SrS₃ (No. 113), S vacancy defect, Wyckoff position 4e at (0.18, 0.68, 0.47); r²SCAN with HSE06 band edges (remark: further charges may be stable); number of unpaired electrons (q = +1) 1; number of unpaired electrons (q = 0) 0.00; number of unpaired electrons (q = -1) 1
Al₇BN₈ (No. 8), Sb at the Al position, 4b site (0.34, 0.24, 0.17); r²SCAN with HSE06 band edges; number of unpaired electrons (q = +2) 0.00; number of unpaired electrons (q = +1) 1; number of unpaired electrons (q = 0) 0.00; number of unpaired electrons (q = -2) 0.00
Ba4MgSi2N6 (Fddd), Mg vacancy; r²SCAN with HSE06 band edges; number of unpaired electrons (q = +3) 1; number of unpaired electrons (q = 0) 2; number of unpaired electrons (q = -1) 1; number of unpaired electrons (q = -2) 0.00
orthorhombic BeSiN2 (Pna21), Si on N's site, site 4a at 0.08 0.62 0.37; r²SCAN with HSE06 band edges (remark: further charges may be stable); number of unpaired electrons (q = +3) 0.00; number of unpaired electrons (q = +2) 1; number of unpaired electrons (q = +1) 0.00; number of unpaired electrons (q = 0) 1; number of unpaired electrons (q = -1) 0.00
YSi3N5 (P212121), N on Si's site, site 4a at 0.03 0.66 0.84; r²SCAN with HSE06 band edges (remark: further charges may be stable); number of unpaired electrons (q = +1) 0.00; number of unpaired electrons (q = 0) 1; number of unpaired electrons (q = -1) 0.00
orthorhombic perovskite BaZrS₃, N at the S position, 4c site (0.5, 0.25, 0.56); r²SCAN+rVV10 with HSE06 band edges; number of unpaired electrons (q = +3) 0.00; number of unpaired electrons (q = +2) 1; number of unpaired electrons (q = +1) 0.00; number of unpaired electrons (q = -1) 0.00
MgSb₂O₄ (No. 135), interstitial Mg; r²SCAN with HSE06 band edges (remark: further charges may be stable); number of unpaired electrons (q = +2) 0.00; number of unpaired electrons (q = +1) 1
Ca₅Ga₂As₆ (No. 55), Se at the As position, 4h site at (0.16, 0.1, 0.5); r²SCAN with HSE06 band edges; number of unpaired electrons (q = +1) 0.00; number of unpaired electrons (q = 0) 1; number of unpaired electrons (q = -1) 0.00
Pb₂O₃ (No. 148), N at the O position; r²SCAN+rVV10 with HSE06 band edges (remark: further charges may be stable); number of unpaired electrons (q = +2) 1; number of unpaired electrons (q = +1) 0.00; number of unpaired electrons (q = 0) 1; number of unpaired electrons (q = -1) 0.00
Th2O(PO4)2 (Cmce), interstitial Th; r²SCAN with HSE06 band edges; number of unpaired electrons (q = +4) 0.00; number of unpaired electrons (q = +2) 0.00; number of unpaired electrons (q = +1) 1
CaZr2TeO8 (Cmmm), Ca vacancy; r²SCAN with HSE06 band edges (remark: further charges may be stable); number of unpaired electrons (q = +2) 0.00; number of unpaired electrons (q = 0) 0.00; number of unpaired electrons (q = -1) 1; number of unpaired electrons (q = -2) 0.00
bridgmanite (MgSiO3) (Pnma), Li on Mg's site; r²SCAN with HSE06 band edges (remark: further charges may be stable); number of unpaired electrons (q = 0) 1; number of unpaired electrons (q = -1) 0.00
YNiSb (No. 216), Y vacancy defect; r²SCAN with HSE06 band edges; number of unpaired electrons (q = 0) 3; number of unpaired electrons (q = -1) 2; number of unpaired electrons (q = -2) 1
NaCaSiO₃(OH) (No. 4), antisite Na on the Ca sublattice; r²SCAN with HSE06 band edges (remark: further charges may be stable); number of unpaired electrons (q = 0) 1; number of unpaired electrons (q = -1) 0.00
CuAl3P2Se2 (P-4m2), Co on Cu's site; r²SCAN with HSE06 band edges (remark: further charges may be stable); number of unpaired electrons (q = +1) 3; number of unpaired electrons (q = 0) 2
ordered Rb₀.₅Na₀.₅ZnP (No. 164), antisite Zn on the Na sublattice; r²SCAN with HSE06 band edges; number of unpaired electrons (q = +1) 0.00; number of unpaired electrons (q = 0) 1; number of unpaired electrons (q = -1) 0.00